Calculated properties

Fe2Sr2As3P (Pm) by r2SCAN => unit cell volume 172.9 Å³, number of atoms in the cell 8, volume per atom 21.61 Å³
Zn2Cd3Te4Se (Cm) by r2SCAN => unit cell volume 621.2 Å³, number of formula units Z 2